We ran r²SCAN on the rubidium lithium molybdenum oxide RbLiMoO₄ in I-4 and found that its net spin moment is 0.0 μB per atom. When the thorium rhodium antimonide ThRhSb in F-43m is calculated with HSE06, the theoretical smallest valence-to-conduction band separation at the same k-point is 1.66 eV. We ran AMSET (r²SCAN's bands fitted to HSE06's, with spin-orbit coupling) on the barium magnesium cadmium arsenide Ba₃Mg₄Cd₂As₆ in P31m (temperature: 300, bands: hse06, carriers: electrons, doping: 19) and found that its Seebeck coefficient calculated with AMSET at 300 K and an electron concentration of 10¹⁹ cm⁻³ is -326 μV/K, its AMSET power factor at 300 K and optimal electron doping is 52.9 μW/(cm K²) and its peak n-type ZT at 300 K with an assumed lattice thermal conductivity is 0.85. When the strontium mercury nitride Sr₂HgN in P-3m1 is calculated with r²SCAN+rVV10, the formation energy per atom is -0.7 eV per atom. We ran PBE+D3(BJ) on a two-dimensional (2D) nanosheet of hafnium zirconium sulfide Hf₂ZrS₆ in C2/m (2-layer-thick film) and found that its theoretical Eg (direct) is 1.202 eV. When H in Rh–2 ppm Pd at 150 °C is calculated with VASP (PBEsol), the migration energy barrier is 0.554 eV, the binding energy Eb of the trap site is 0.0377 eV, the log10 of the apparent diffusivity in m²/s is -12.91 and the decimal logarithm of the permeability coefficient Φ in mol s⁻¹ m⁻¹ Pa^(−½) is -14.24. We ran r²SCAN+D4 on ZrSeCl3 in P2/c and found that its crystal density is 3.30 g/cm^3 and its decomposition energy (negative if stable) is 58 meV per atom. We ran r²SCAN+D4 on 3R-ZrCl₂ (remark: without LO-TO splitting) and found that its ω_max(Γ) is 342 cm⁻¹.